DFT results

Calculations on NNaSr (#12) with r²SCAN+rVV10 yield a mass per unit volume of 2.41 g/cm^3, an energy relative to competing phases of 73 meV atom⁻¹, a cohesive energy of the solid of 3.04 eV/atom and a DOS at the Fermi level of 0.38 per eV per atom.
With r²SCAN, we obtain for Bi<sub>3</sub>SeZr<sub>5</sub> (#193) a mass per unit volume of 9.44 g/cm^3, an energy relative to competing phases of 37 meV atom⁻¹, a cohesive energy of the solid of 4.87 eV/atom and a DOS at the Fermi level of 0.56 per eV per atom.
Calculations on Bi<sub>2</sub>C<sub>43</sub>O<sub>9</sub> (#146) with r²SCAN+rVV10 yield a mass per unit volume of 3.43 g/cm^3, an energy relative to competing phases of 15 meV atom⁻¹ and a cohesive energy of the solid of 7.07 eV/atom.
Calculations on O<sub>3</sub>PbRb<sub>2</sub> (#36) with r²SCAN+rVV10 yield a mass per unit volume of 5.91 g/cm^3, an energy relative to competing phases of -42 meV atom⁻¹ and a cohesive energy of the solid of 3.62 eV/atom. Experiment gives O3PbRb2 (Pnma) a density of 5.69 g/cm³ (directly measured, not X-ray density).
Calculations on KAuSn2 (I-42m) with r²SCAN+rVV10 yield a mass per unit volume of 5.42 g/cm^3, an energy relative to competing phases of 88 meV atom⁻¹ and a cohesive energy of the solid of 3.11 eV/atom.
Calculations on Al<sub>2</sub>O<sub>8</sub>PV (#5) with r²SCAN+U yield a mass per unit volume of 2.26 g/cm^3 and an energy relative to competing phases of 31 meV atom⁻¹.
Calculations on C<sub>4</sub>Nb<sub>3</sub>Sc (#221) with r²SCAN yield a mass per unit volume of 6.77 g/cm^3, an energy relative to competing phases of 20 meV atom⁻¹, a cohesive energy of the solid of 7.43 eV/atom and a DOS at the Fermi level of 0.29 per eV per atom.
With r²SCAN, we obtain for Li<sub>2</sub>O<sub>6</sub>TiW (#7) a mass per unit volume of 5.45 g/cm^3 and a cohesive energy of the solid of 5.95 eV/atom.
With r²SCAN+rVV10, we obtain for Br<sub>2</sub>FTi (#131) a mass per unit volume of 4.06 g/cm^3, an energy relative to competing phases of -30 meV atom⁻¹ and a cohesive energy of the solid of 4.40 eV/atom.
Calculations on B<sub>4</sub>CaMgO<sub>8</sub> (#5) with r²SCAN yield a mass per unit volume of 2.72 g/cm^3, an energy relative to competing phases of 65 meV atom⁻¹ and a cohesive energy of the solid of 6.45 eV/atom.
Calculations on RbAu2SbP2 (C2/c) with r²SCAN+rVV10 yield a mass per unit volume of 7.43 g/cm^3 and a cohesive energy of the solid of 3.33 eV/atom.
Calculations on Hg2Zn3(CN)4Cl2 (Cm) with r²SCAN+rVV10 yield a mass per unit volume of 3.38 g/cm^3, an energy relative to competing phases of 340 meV atom⁻¹ and a cohesive energy of the solid of 3.98 eV/atom.
Calculations on GeSe<sub>6</sub>Si<sub>2</sub> (#1) with r²SCAN yield a mass per unit volume of 3.72 g/cm^3 and a cohesive energy of the solid of 3.58 eV/atom.
With r²SCAN+U, we obtain for Nd2FeAlO6 (P21/c) a mass per unit volume of 6.84 g/cm^3 and an energy relative to competing phases of 21 meV atom⁻¹.
Calculations on F<sub>12</sub>KPrZr<sub>2</sub> (#166) with GGA-PBE yield a mass per unit volume of 2.66 g/cm^3 and an energy relative to competing phases of 22 meV atom⁻¹.
With r²SCAN, we obtain for TiCr2 (I4/mmm) a mass per unit volume of 5.92 g/cm^3, an energy relative to competing phases of 73 meV atom⁻¹, a cohesive energy of the solid of 3.81 eV/atom and a DOS at the Fermi level of 0.70 per eV per atom.